DFT results

* BiLuO₄ (I4₁/a, No. 88): PBEsol volume of the conventional unit cell 301.7 Å³, number of atoms in the cell 24, volume per atom 12.57 Å³
* Hf₆TaZr (Amm2, No. 38): optB86b-vdW unit cell volume 343.3 Å³, number of formula units Z 2, volume per atom 21.46 Å³
* Zn₂Hg₂SeSTe₂ (P3m1, No. 156): PBEsol unit cell volume 220.0 Å³, number of atoms in the cell 8, volume per atom 27.50 Å³
* Cu₂NiCo₃ (P4mm, No. 99): r2SCAN volume of the conventional unit cell (Z = 1) 66.24 Å³, volume per atom 11.04 Å³
* HgBiO₂Cl (C2/c, No. 15): r2SCAN+rVV10 unit-cell volume (20 atoms) 384.6 Å³
* RbCl₅ (Cm, No. 8): r2SCAN+rVV10 unit cell volume (Z = 2) 363.1 Å³
* Ni₃Co₃Cd₂C₂ (P4̄m2, No. 115): PET-OMat-S (machine-learned potential) cell volume V (Z = 1) 113.6 Å³
* Zn₄BeTe₅ (R3m, No. 160): r2SCAN unit cell volume (hexagonal axes) 821.9 Å³, number of atoms in the cell 30, volume per atom 27.40 Å³
* S₄N₂ (P4₂nm, No. 102): r2SCAN unit cell volume 506.4 Å³, number of formula units Z 4
* Bi₂NiCs₂ (Cmcm, No. 63): PET-OMat-S (machine-learned potential) unit cell volume 828.7 Å³, number of atoms in the cell 20, volume per atom 41.43 Å³
* Sn₂InAgAs₄ (I4̄, No. 82): r2SCAN+rVV10 cell volume V 440.3 Å³, number of formula units Z 2
* Hf₂ScKO₆ (I4̄2m, No. 121): MACE-MPA-0 (machine-learned potential) unit cell volume (Z = 2) 258.0 Å³
* Ru3Al2Si2 (I4/mmm): r2SCAN unit cell volume (14 atoms) 182.8 Å³
* Bi₂CdMgNaRb (Pmm2, No. 25): GAM volume of the conventional unit cell 225.8 Å³, number of formula units Z 1
* VMnP₂ (Pmn2₁, No. 31): PBEsol unit cell volume (8 atoms) 96.14 Å³, volume per atom 12.02 Å³
* LaHS₂ (P2₁/m, No. 11): PBEsol cell volume V 171.1 Å³, number of atoms in the cell 8, volume per atom 21.39 Å³
* Ti₄N₃ (Pm3̄m, No. 221): r2SCAN unit-cell volume (Z = 1) 74.97 Å³, volume per atom 10.71 Å³
* IrZr₆Sb₂ (P6̄2m, No. 189): r2SCAN cell volume V (Z = 1) 196.9 Å³
* WTiO4 (P21/c): PET-MAD-S 1.6 (machine-learned potential) volume of the unit cell 130.4 Å³, number of formula units Z 2
* GaAl2BP4 (R3m): LDA volume of the conventional unit cell (hexagonal axes) 425.8 Å³, number of atoms in the cell 24
* MoWTa (Fmm2, No. 42): PET-OMat-S (machine-learned potential) unit cell volume 199.7 Å³, number of atoms in the cell 12, volume per atom 16.64 Å³
* Ni₃GeO₆ (R3, No. 146): r2SCAN+U cell volume V (hexagonal axes) 280.8 Å³, number of formula units Z 3
* BAl₂As₃ (P3m1, No. 156): PBEsol volume of the conventional unit cell (6 atoms) 118.9 Å³
* Sr₂RaBr₆ (P3̄m1, No. 164): r2SCAN+rVV10 unit cell volume 319.1 Å³, number of atoms in the cell 9